Q: What does DFT-r2SCAN give for CeSi2 in I4_1/amd?
A: The volume of the conventional unit cell (12 atoms) is 244.0 Å³ and the volume per atom is 20.33 Å³.